Simulation summary

Crystal  Symmetry  Functional  Remark  Result
LiNi(SO4)F  P-1  r2SCAN+U  -  elastic constant (C24) 10.3 GPa; elastic constant (C25) 1.2 GPa; elastic constant (C26) -13.9 GPa; elastic constant (C34) -1.1 GPa; elastic constant (C35) -8.3 GPa; elastic constant (C36) -2.9 GPa
TiRu6Ga5  Cmmm  r2SCAN  -  elastic constant (C44) 125 GPa; elastic constant (C55) 116 GPa; elastic constant (C66) 86.1 GPa
Ba2Si3O8  P21  r2SCAN  -  elastic constant (C44) 36.7 GPa; elastic constant (C55) 37.0 GPa; elastic constant (C66) 37.2 GPa; elastic constant (C15) 5.2 GPa; elastic constant (C25) 3.2 GPa; elastic constant (C35) -5.6 GPa
orthorhombic La₂O₄SiTe  Pbcm  r2SCAN  -  elastic constant (C11) 209 GPa; elastic constant (C12) 86.8 GPa; elastic constant (C13) 64.8 GPa; elastic constant (C22) 153 GPa; elastic constant (C23) 71.6 GPa; elastic constant (C33) 174 GPa
monoclinic Cu₂S₃Ti  C2/m  r2SCAN  -  elastic constant (C11) 142 GPa; elastic constant (C12) 48.0 GPa; elastic constant (C13) 42.6 GPa; elastic constant (C22) 133 GPa; elastic constant (C23) 48.3 GPa; elastic constant (C33) 92.3 GPa
Ca2RhCu  P21/m  r2SCAN  -  elastic constant (C11) 75.1 GPa; elastic constant (C12) 39.2 GPa; elastic constant (C13) 28.2 GPa; elastic constant (C22) 78.6 GPa; elastic constant (C23) 31.3 GPa; elastic constant (C33) 72.5 GPa
monoclinic InKP₂S₇  C2  r2SCAN  -  elastic constant (C11) 65.3 GPa; elastic constant (C12) 15.8 GPa; elastic constant (C13) 7.8 GPa; elastic constant (C22) 45.2 GPa; elastic constant (C23) 6.8 GPa; elastic constant (C33) 22.4 GPa
monoclinic C₁₆H₁₂  P2₁/c  r2SCAN+rVV10  -  elastic constant (C11) 36.5 GPa; elastic constant (C12) 6.1 GPa; elastic constant (C13) 7.9 GPa; elastic constant (C22) 13.7 GPa; elastic constant (C23) 10.7 GPa; elastic constant (C33) 14.3 GPa
tetragonal In₄Se  I4/m  r2SCAN+rVV10  elastically unstable  elastic constant (C16) 1.6 GPa
monoclinic Au₂Ca₂In₃  C2/m  r2SCAN  -  elastic constant (C11) 82.8 GPa; elastic constant (C12) 49.5 GPa; elastic constant (C13) 43.2 GPa; elastic constant (C22) 95.3 GPa; elastic constant (C23) 51.5 GPa; elastic constant (C33) 83.1 GPa
orthorhombic CuO₃Se  Pbca  r2SCAN  -  elastic constant (C11) 180 GPa; elastic constant (C12) 62.5 GPa; elastic constant (C13) 26.6 GPa; elastic constant (C22) 209 GPa; elastic constant (C23) 19.9 GPa; elastic constant (C33) 63.0 GPa
tetragonal B₂Mo₂Ru₅Si  P4/mbm  r2SCAN  -  elastic constant (C11) 546 GPa; elastic constant (C12) 218 GPa; elastic constant (C13) 178 GPa; elastic constant (C33) 611 GPa; elastic constant (C44) 198 GPa; elastic constant (C66) 150 GPa